Crystal, Symmetry, Functional, Result
SrLaNi₈B₂, P6/mmm, r2SCAN meta-GGA, E_hull 1 meV/atom; cohesive energy E_c 4.91 eV per atom; DOS(E_F) 0.31 per eV per atom; γ_band 8.9 mJ/(mol K²); D_calc 7.76 g/cm³
Y2PtSn4, Amm2, r2SCAN meta-GGA, E_hull 101 meV/atom; cohesive energy E_c 4.53 eV per atom; DOS(E_F) 0.29 per eV per atom; γ_band 4.76 mJ/(mol K²); D_calc 8.02 g/cm³; ΔH_f (incl. SOC) -0.672 eV per atom
La₂Al₃Si₂, C2/m, r2SCAN meta-GGA, E_hull 143 meV/atom; cohesive energy E_c 4.49 eV per atom; DOS(E_F) 0.41 per eV per atom; γ_band 6.72 mJ/(mol K²); D_calc 4.55 g/cm³
BaPtBi, Imma, r²SCAN+rVV10, E_hull 34 meV/atom; cohesive energy E_c 4.47 eV per atom; DOS(E_F) 0.41 per eV per atom; γ_band 2.88 mJ/(mol K²); D_calc 9.62 g/cm³; ΔH_f (incl. SOC) -0.798 eV per atom
CoNi₈Rh₄, C2/m, r2SCAN meta-GGA, E_hull 7 meV/atom; cohesive energy E_c 4.90 eV per atom; DOS(E_F) 0.93 per eV per atom; γ_band 28.5 mJ/(mol K²); D_calc 10.21 g/cm³
Sc3Mg3Pd2Au, P-62m, r2SCAN meta-GGA, E_hull 29 meV/atom; cohesive energy E_c 3.81 eV per atom; DOS(E_F) 0.83 per eV per atom; γ_band 17.55 mJ/(mol K²); D_calc 5.84 g/cm³; ΔH_f (incl. SOC) -0.617 eV per atom
SrPdAl4, Pmma, r2SCAN meta-GGA, E_hull 45 meV/atom; cohesive energy E_c 3.86 eV per atom; DOS(E_F) 0.28 per eV per atom; γ_band 4.02 mJ/(mol K²); D_calc 4.15 g/cm³
Hf₂ZrIn₃, Cmmm, r2SCAN meta-GGA, E_hull 0.0 meV/atom; cohesive energy E_c 4.59 eV per atom; DOS(E_F) 0.56 per eV per atom; γ_band 7.98 mJ/(mol K²); D_calc 10.18 g/cm³; ΔH_f (incl. SOC) -0.322 eV per atom
Sc₆Ni₂In, Immm, r2SCAN meta-GGA, E_hull 3 meV/atom; cohesive energy E_c 4.38 eV per atom; DOS(E_F) 0.94 per eV per atom; γ_band 19.89 mJ/(mol K²); D_calc 4.52 g/cm³
Ta₃Te₂, I4/mmm, r²SCAN+rVV10, E_hull 16 meV/atom; cohesive energy E_c 6.29 eV per atom; DOS(E_F) 0.45 per eV per atom; γ_band 5.35 mJ/(mol K²); D_calc 11.86 g/cm³; ΔH_f (incl. SOC) -0.290 eV per atom
TiRh2Ir, P4/mmm, r2SCAN meta-GGA, E_hull 0.0 meV/atom; cohesive energy E_c 6.38 eV per atom; DOS(E_F) 0.71 per eV per atom; γ_band 6.68 mJ/(mol K²); D_calc 13.17 g/cm³; ΔH_f (incl. SOC) -0.710 eV per atom
CuGeAsS, R3m, r2SCAN meta-GGA, E_hull 0.0 meV/atom; cohesive energy E_c 3.66 eV per atom; DOS(E_F) 0.03 per eV per atom; γ_band 0.32 mJ/(mol K²); D_calc 5.04 g/cm³
Ca₆Mg₅Zn, Cmmm, r2SCAN meta-GGA, E_hull 33 meV/atom; cohesive energy E_c 1.97 eV per atom; DOS(E_F) 0.70 per eV per atom; γ_band 19.8 mJ/(mol K²); D_calc 1.96 g/cm³
HfNbN, P3m1, r2SCAN meta-GGA, E_hull 78 meV/atom; cohesive energy E_c 7.06 eV per atom; DOS(E_F) 0.22 per eV per atom; γ_band 1.53 mJ/(mol K²); D_calc 10.92 g/cm³; ΔH_f (incl. SOC) -1.204 eV per atom
La₄C₅Cl₂, C2/m, r2SCAN meta-GGA, E_hull 13 meV/atom; cohesive energy E_c 6.17 eV per atom; DOS(E_F) 0.36 per eV per atom; γ_band 9.5 mJ/(mol K²); D_calc 4.99 g/cm³
LaYNi2Ge2, P-3m1, r2SCAN meta-GGA, E_hull 26 meV/atom; cohesive energy E_c 4.96 eV per atom; DOS(E_F) 0.89 per eV per atom; γ_band 12.60 mJ/(mol K²); D_calc 6.83 g/cm³
Tl₂(BF₄)F₄, C222, r2SCAN meta-GGA, E_hull 71 meV/atom; cohesive energy E_c 3.92 eV per atom; DOS(E_F) 0.14 per eV per atom; γ_band 3.5 mJ/(mol K²); D_calc 5.80 g/cm³; ΔH_f (incl. SOC) -2.312 eV per atom
ScPdAuGa, F-43m, r2SCAN meta-GGA, E_hull 90 meV/atom; cohesive energy E_c 4.34 eV per atom; DOS(E_F) 0.46 per eV per atom; γ_band 4.32 mJ/(mol K²); D_calc 10.35 g/cm³; ΔH_f (incl. SOC) -0.755 eV per atom
SrPd₃Bi₃, P6₃/m, r²SCAN+rVV10, E_hull 79 meV/atom; cohesive energy E_c 3.74 eV per atom; DOS(E_F) 0.56 per eV per atom; γ_band 9.31 mJ/(mol K²); D_calc 9.82 g/cm³; ΔH_f (incl. SOC) -0.431 eV per atom
Ca₁₃Pd₂, P-1, r2SCAN meta-GGA, E_hull 15 meV/atom; cohesive energy E_c 2.56 eV per atom; DOS(E_F) 0.93 per eV per atom; γ_band 32.9 mJ/(mol K²); D_calc 2.09 g/cm³
MnMo₆Te₆, C2/m, r²SCAN+rVV10, E_hull 0.0 meV/atom; cohesive energy E_c 4.49 eV per atom; DOS(E_F) 0.12 per eV per atom; γ_band 3.5 mJ/(mol K²); D_calc 7.16 g/cm³; ΔH_f (incl. SOC) -0.286 eV per atom
Th4P3S, R-3m, r2SCAN meta-GGA, E_hull 6 meV/atom; cohesive energy E_c 6.44 eV per atom; DOS(E_F) 0.61 per eV per atom; γ_band 11.44 mJ/(mol K²); D_calc 8.81 g/cm³; ΔH_f (incl. SOC) -1.823 eV per atom
ordered MgGa₁.₅Al₁.₅, Pmmm, r2SCAN meta-GGA, E_hull 85 meV/atom; cohesive energy E_c 2.85 eV per atom; DOS(E_F) 0.34 per eV per atom; γ_band 3.20 mJ/(mol K²); D_calc 4.05 g/cm³
CuFeO, P4/nmm, r2SCAN meta-GGA, E_hull 286 meV/atom; cohesive energy E_c 4.47 eV per atom; DOS(E_F) 0.10 per eV per atom; γ_band 0.69 mJ/(mol K²); D_calc 7.28 g/cm³